{"formula": "Al2FeRu", "sg": "P2/m, #10", "xc": "r²SCAN", "mean Bader basin volume (Fe) [Å³]": 16.5, "mean Bader basin volume (Ru) [Å³]": 23.5, "mean Bader basin volume (Al) [Å³]": 6.1}
{"formula": "BeLiP", "sg": "P4/nmm, #129", "case": "oxygen on the phosphorus site, at the defect's most favorable μ limit", "xc": "r²SCAN with HSE06 band edges", "formation energy with Fermi level in mid gap [eV]": 2.04}
{"formula": "MgRh2Y2", "sg": "Immm, #71", "xc": "r²SCAN", "elastic constant (C11) [GPa]": 136, "elastic constant (C12) [GPa]": 78.7, "elastic constant (C13) [GPa]": 80.1, "elastic constant (C22) [GPa]": 177, "elastic constant (C23) [GPa]": 47.0, "elastic constant (C33) [GPa]": 149}
{"formula": "Cd2Hg2Se5Zn", "sg": "I-4m2, #119", "case": "hole carriers", "xc": "r²SCAN + SOC", "remark": "The undoped crystal's own electrons and holes change the coefficient by 10 μV/K or more up to 10¹⁹ per cm³ at 600 K and up to 10²⁰ at 900 K, and the second set's often at heavier doping and lower temperature too. Those values, of which some even have their sign reversed, hang on the gap, and on giving electrons and holes the same relaxation time. r2SCAN usually makes a gap too narrow. HSE06 gives these bands a gap of 0.68 eV", "Seebeck coefficient at 600 K (doping 1e+18 per cm³) [μV/K]": -107, "Seebeck coefficient at 600 K (doping 1e+19 per cm³) [μV/K]": 342, "Seebeck coefficient at 600 K (doping 1e+20 per cm³) [μV/K]": 218, "Seebeck coefficient at 600 K (doping 1e+21 per cm³) [μV/K]": 82}
{"formula": "BiCuPtS3", "sg": "P212121", "xc": "r²SCAN", "largest longitudinal e [C/m²]": 0.00, "largest longitudinal d [pC/N]": 0.9, "largest shear d [pC/N]": 9.3, "size of hydrostatic d [pC/N]": 0.0, "largest longitudinal g [mV m/N]": 3.8, "largest thickness coupling k2 [%]": 0.0}
{"formula": "C3S3Ti2V4", "sg": "C2/c, #15", "xc": "r²SCAN", "field gradient Vzz (Ti) [×10²¹ V/m²]": -0.29, "field gradient's asymmetry (Ti)": 0.21, "quadrupole coupling size (Ti) [MHz]": 1.73, "highest NQR line (Ti) [MHz]": 0.368}
{"formula": "NaHf2N3", "sg": "P-3m1", "xc": "r²SCAN", "density [g/cm³]": 9.28, "cohesive energy [eV/atom]": 6.36}
{"formula": "In2Sr3Zn3", "sg": "Cmcm, #63", "xc": "r²SCAN", "field gradient Vzz (In) [×10²¹ V/m²]": -8.19, "field gradient's asymmetry (In)": 1, "quadrupole coupling size (In) [MHz]": 153, "highest NQR line (In) [MHz]": 23.3}
{"formula": "PRhSe", "sg": "P213, #198", "case": "antimony on the selenium site, at the defect's most favorable μ limit", "xc": "r²SCAN with HSE06 band edges", "formation energy with Fermi level at valence band top (charge 0) [eV]": 1.81, "formation energy with Fermi level at valence band top (charge -1) [eV]": 1.82}
{"formula": "HfRuSn", "sg": "Pnma, #62", "xc": "r²SCAN", "absorption of a small sphere in water (400 to 700 nm) [μm²/μm³]": 12, "absorption of a small sphere in water (700 to 1350 nm) [μm²/μm³]": 3.7}
{"formula": "Ga2MgSc2", "sg": "P4/mbm, #127", "case": "inner-shell 2p electrons of Sc atoms, reference: scandium, in space group 194", "xc": "r²SCAN", "binding energy from the Fermi level [eV]": 398.58, "binding energy shift [eV]": 0.28, "initial state part of the shift [eV]": 0.20, "screening part of the shift [eV]": 0.08}
{"formula": "Au2BaHfTe4", "sg": "I222, #23", "xc": "HSE", "calculated smallest direct gap [eV]": 1.967}
{"formula": "Mg2S3Te2Zn3", "sg": "R3m, #160", "xc": "r²SCAN", "volume [Å³ per atom]": 24.4}
{"formula": "CuK5Sb2", "sg": "R-3m, #166", "case": "conduction electrons", "xc": "HSE06 + SOC", "Seebeck coefficient at 300 K (doping 1e+18 per cm³) [μV/K]": -290, "Seebeck coefficient at 300 K (doping 1e+19 per cm³) [μV/K]": -117, "Seebeck coefficient at 300 K (doping 1e+20 per cm³) [μV/K]": -40}
{"formula": "Rb2K3NaF6", "sg": "C2/m", "xc": "r²SCAN", "mean electron mass [electron masses]": 0.53}
{"formula": "GePtS", "sg": "Pca21, #29", "xc": "r²SCAN", "volume [Å³ per atom]": 17.1}
{"formula": "Co2(PO4)(OH)", "sg": "Pnnm", "xc": "r²SCAN+U and HSE06", "static permittivity": 6.4}
{"formula": "Sn2SeS", "sg": "P21/m", "xc": "HSE", "calculated band gap [eV]": 0.94}
{"formula": "O5SrTeZn", "sg": "C2/c, #15", "xc": "r²SCAN", "quadrupole coupling size (Zn) [MHz]": 8.35, "highest NQR line (Zn) [MHz]": 2.41, "field gradient Vzz (Te) [×10²¹ V/m²]": 16.7, "field gradient's asymmetry (Te)": 0.26}
{"formula": "C2N2NiS2", "sg": "C2/m, #12", "case": "calculated at 300 K", "xc": "r²SCAN+rVV10", "median speed (heat carriers along the best direction) [km/s]": 5.0}
{"formula": "Lu2O3", "sg": "Cmcm, #63", "xc": "WC", "calculated smallest direct gap [eV]": 2.545, "observed": "Lu2O3 (Ia-3): band gap 5.5 eV"}
{"formula": "HfTcV", "sg": "Imma, #74", "xc": "PBEsol+DMFT at 600 K with a fixed double counting, paramagnetic", "paramagnet's gap by DMFT [eV]": 0.0, "mass enhancement by DMFT": 1.10, "electronic heat capacity coefficient γ by DMFT, per formula unit [mJ/(mol K²)]": 4.7, "largest instantaneous local moment along one axis by DMFT [μB]": 1.86, "paramagnet's largest lasting local moment along one axis by DMFT [μB]": 0.10}
{"formula": "β-TaNO", "sg": "P21/c", "case": "+0.8% biaxial strain in the (010) plane", "xc": "GGA-PBEsol", "energy relative to the unstrained cell [meV/atom]": 2.130, "mean in-plane stress, positive in tension [GPa]": 4.016}
{"formula": "2H-CuGaO2", "sg": "P63/mmc", "case": "at 600 K", "xc": "r²SCAN", "frequency below which heat is carried (50%) [cm-1]": 69, "frequency below which heat is carried (90%) [cm-1]": 225}
{"formula": "FeSiU", "sg": "Pnma, #62", "xc": "r²SCAN", "shear modulus [GPa]": 53}
{"formula": "Cs3Pu2S6U", "sg": "C2/m, #12", "xc": "r²SCAN+rVV10", "nearest neighbours (U–S) [Å]": 2.80, "nearest neighbours (Pu–S) [Å]": 2.83, "nearest neighbours (Cs–S) [Å]": 3.48}
{"formula": "GeSeTe", "sg": "P1, #1", "case": "calculated at 300 K", "xc": "r²SCAN+rVV10", "frequency below which heat is carried in 100 nm grains (50%) [cm-1]": 47, "frequency below which heat is carried in 100 nm grains (90%) [cm-1]": 87}
{"formula": "Ag2CdS4Sn", "sg": "Pm, #6", "xc": "r²SCAN + SOC", "remark": "The undoped crystal's own electrons and holes change the coefficient by 10 μV/K or more up to 10²⁰ per cm³ at 300 K, up to 10²⁰ at 600 K and up to 10²⁰ at 900 K, and the second set's often at heavier doping and lower temperature too. Those values, of which some even have their sign reversed, hang on the gap, and on giving electrons and holes the same relaxation time. r2SCAN can close a real gap. HSE06 gives these bands a gap of 0.41 eV", "undoped conductivity over relaxation time (third, 300 K) [×10¹⁸ per Ω m s]": 0.64, "undoped conductivity over relaxation time (third, 600 K) [×10¹⁸ per Ω m s]": 1.6, "undoped conductivity over relaxation time (third, 900 K) [×10¹⁸ per Ω m s]": 2.9}
{"formula": "AgCoGaLa2", "sg": "P21/m, #11", "xc": "r²SCAN", "states at the Fermi level [per eV per atom]": 0.76}
{"formula": "Ti2WFe", "sg": "P4/mmm", "xc": "r²SCAN", "plasma frequency [eV]": 4.79, "rms Fermi velocity [×10⁵ m/s]": 3.51, "resistivity times mean free path [×10⁻¹⁶ Ω m²]": 8.32, "lowest plasma frequency [eV]": 2.73, "highest plasma frequency [eV]": 5.54, "resistivity times mean free path along best axis [×10⁻¹⁶ Ω m²]": 6.23}
{"formula": "Cl6GaMgTl", "sg": "P312, #149", "xc": "vdW-DF2", "lowest optical phonon at the zone centre (negative if imaginary) [cm⁻¹]": 41.94}
{"formula": "Au2Ba3Sr4", "sg": "C2/m, #12", "xc": "r²SCAN", "plasma frequency [eV]": 1.78, "rms Fermi velocity [×10⁵ m/s]": 2.91, "resistivity times mean free path [×10⁻¹⁶ Ω m²]": 48.7, "lowest plasma frequency [eV]": 1.63, "highest plasma frequency [eV]": 1.96, "resistivity times mean free path along best axis [×10⁻¹⁶ Ω m²]": 40.4}